Calculations on AgHg2InTe4 (I-42m, No. 121) with Boltzmann equation in r2SCAN (remark: without scattering by electrons) yield a κ_L,max/κ_L,min at room temperature (r2SCAN, BTE) of 1.08, a lowest principal lattice thermal conductivity at room temperature from the phonon Boltzmann equation with r2SCAN force constants of 0.78 W/m-K and a direction-averaged lattice contribution to the thermal conductivity at room temperature from Boltzmann transport theory at the r2SCAN level of 0.82 W/m-K.